{"formula": "Y12Al7Ge", "sg": "I4/mcm", "xc": "r2SCAN", "energy above hull [meV/atom]": 0.0, "cohesive energy [eV/atom]": 4.40, "density [g/cm³]": 4.20}
{"formula": "Na2Nb2O5Cl2", "sg": "I4/mmm", "xc": "r2SCAN", "energy above hull [meV/atom]": 44, "cohesive energy [eV/atom]": 5.45, "density [g/cm³]": 3.63}
{"formula": "TlBaZnBr5", "sg": "C2/c", "xc": "r2SCAN+rVV10", "energy above hull [meV/atom]": 99, "cohesive energy [eV/atom]": 3.20, "density [g/cm³]": 4.45, "formation energy with spin-orbit coupling [eV/atom]": -1.461}
{"formula": "NaHS4", "sg": "P-1", "xc": "r2SCAN+rVV10", "energy above hull [meV/atom]": 67, "cohesive energy [eV/atom]": 2.97, "density [g/cm³]": 1.87}
{"formula": "Sr2N2S", "sg": "C2/c", "xc": "r2SCAN", "energy above hull [meV/atom]": 40, "cohesive energy [eV/atom]": 4.56, "density [g/cm³]": 3.79}
{"formula": "C22H16Cl4CuS18", "sg": "P-1", "xc": "r2SCAN+rVV10", "energy above hull [meV/atom]": 200, "cohesive energy [eV/atom]": 4.41, "density [g/cm³]": 1.98}
{"formula": "RbLi3Hg4Br12", "sg": "R32", "xc": "r2SCAN+rVV10", "energy above hull [meV/atom]": 93, "cohesive energy [eV/atom]": 2.28, "density [g/cm³]": 4.85, "formation energy with spin-orbit coupling [eV/atom]": -0.959}
{"formula": "Y2NiMnO6", "sg": "P21/c", "xc": "r2SCAN+U", "energy above hull [meV/atom]": 0.0, "density [g/cm³]": 5.93}
{"formula": "Ag2V2O7", "sg": "C2/m", "xc": "r2SCAN", "energy above hull [meV/atom]": 59, "cohesive energy [eV/atom]": 4.81, "density [g/cm³]": 4.41}
{"formula": "CsKNaF3", "sg": "P21/m", "xc": "r2SCAN", "energy above hull [meV/atom]": 35, "cohesive energy [eV/atom]": 3.75, "density [g/cm³]": 3.65}
{"formula": "KBaTiF6", "sg": "C2/c", "xc": "r2SCAN+U", "energy above hull [meV/atom]": 63, "density [g/cm³]": 3.40}
{"formula": "RbNiNpS4", "sg": "P21/m", "xc": "r2SCAN", "energy above hull [meV/atom]": 102, "cohesive energy [eV/atom]": 4.31, "density [g/cm³]": 5.05, "formation energy with spin-orbit coupling [eV/atom]": -1.223}
{"formula": "RbTlSnS2", "sg": "C2/m", "xc": "r2SCAN+rVV10", "energy above hull [meV/atom]": 75, "cohesive energy [eV/atom]": 3.29, "density [g/cm³]": 5.00, "formation energy with spin-orbit coupling [eV/atom]": -0.707}
{"formula": "MnSn(PO4)2", "sg": "P21/m", "xc": "r2SCAN+U", "energy above hull [meV/atom]": 32, "density [g/cm³]": 4.07, "formation energy with spin-orbit coupling [eV/atom]": -2.314}
{"formula": "Ba6YCu3O11", "sg": "Cm", "xc": "r2SCAN", "energy above hull [meV/atom]": 47, "cohesive energy [eV/atom]": 5.15, "density [g/cm³]": 5.99}
{"formula": "Ba3WO6", "sg": "P1", "xc": "r2SCAN", "energy above hull [meV/atom]": 0.0, "cohesive energy [eV/atom]": 6.05, "density [g/cm³]": 7.06, "formation energy with spin-orbit coupling [eV/atom]": -2.936}
{"formula": "MnVO3", "sg": "Cmcm", "xc": "r2SCAN+U", "energy above hull [meV/atom]": 8, "density [g/cm³]": 3.45}
{"formula": "RbBiSn2Cl8", "sg": "P-1", "xc": "r2SCAN+rVV10", "energy above hull [meV/atom]": 57, "cohesive energy [eV/atom]": 3.11, "density [g/cm³]": 3.62, "formation energy with spin-orbit coupling [eV/atom]": -1.336}
{"formula": "Nd3Co11B4", "sg": "P6/mmm", "xc": "r2SCAN", "energy above hull [meV/atom]": 73, "density [g/cm³]": 8.48, "net moment without 4f moments [μB per formula unit]": 9.93}
{"formula": "SnSO4", "sg": "Pnma", "experiment": "density 4.15 g/cm³ (experimental, not X-ray), formation enthalpy -1.532 eV/atom (298.15 K)", "xc": "r2SCAN+rVV10", "energy above hull [meV/atom]": 54, "cohesive energy [eV/atom]": 4.51, "density [g/cm³]": 4.31, "formation energy with spin-orbit coupling [eV/atom]": -1.510}
{"formula": "Cs2SrSnBr6", "sg": "P4/mmm", "xc": "r2SCAN+rVV10", "energy above hull [meV/atom]": 34, "cohesive energy [eV/atom]": 3.38, "density [g/cm³]": 3.94, "formation energy with spin-orbit coupling [eV/atom]": -1.790}
{"formula": "ZrH2Te", "sg": "R3m", "xc": "r2SCAN", "energy above hull [meV/atom]": 0.0, "cohesive energy [eV/atom]": 3.84, "density [g/cm³]": 6.44, "formation energy with spin-orbit coupling [eV/atom]": -0.678}
{"formula": "RbNaTe", "sg": "P4/nmm", "xc": "r2SCAN+rVV10", "energy above hull [meV/atom]": 0.0, "cohesive energy [eV/atom]": 2.70, "density [g/cm³]": 3.57, "formation energy with spin-orbit coupling [eV/atom]": -1.201}
{"formula": "C30H22", "sg": "P-1", "xc": "r2SCAN+rVV10", "energy above hull [meV/atom]": 158, "cohesive energy [eV/atom]": 5.41, "density [g/cm³]": 1.26}
{"formula": "InGe2NbO8", "sg": "I-4m2", "xc": "r2SCAN", "energy above hull [meV/atom]": 97, "cohesive energy [eV/atom]": 5.34, "density [g/cm³]": 5.82}
{"formula": "RaCuCmO2(BO3)", "sg": "P4bm", "xc": "r2SCAN", "energy above hull [meV/atom]": 0.0, "cohesive energy [eV/atom]": 5.90, "density [g/cm³]": 8.87, "net moment [μB per formula unit]": 0.00, "formation energy with spin-orbit coupling [eV/atom]": -2.608}
{"formula": "K2UWO6", "sg": "I4/mmm", "xc": "r2SCAN+U", "energy above hull [meV/atom]": 42, "density [g/cm³]": 6.96}
{"formula": "Mn2OF2", "sg": "P1", "xc": "r2SCAN+U", "energy above hull [meV/atom]": 50, "density [g/cm³]": 4.25}
{"formula": "AuCrSnS3", "sg": "Cmcm", "xc": "r2SCAN", "energy above hull [meV/atom]": 78, "cohesive energy [eV/atom]": 3.76, "density [g/cm³]": 6.19, "formation energy with spin-orbit coupling [eV/atom]": -0.583}
{"formula": "GdGeSbO6", "sg": "P312", "xc": "r2SCAN", "energy above hull [meV/atom]": 0.0, "cohesive energy [eV/atom]": 5.39, "density [g/cm³]": 6.64, "formation energy with spin-orbit coupling [eV/atom]": -2.330}
{"formula": "LaAg2BiS4", "sg": "P2/m", "xc": "r2SCAN", "energy above hull [meV/atom]": 59, "cohesive energy [eV/atom]": 3.90, "density [g/cm³]": 6.28, "formation energy with spin-orbit coupling [eV/atom]": -0.884}
{"formula": "LaCuNb2O7Cl", "sg": "P4/mmm", "xc": "r2SCAN", "energy above hull [meV/atom]": 47, "cohesive energy [eV/atom]": 6.16, "density [g/cm³]": 5.07}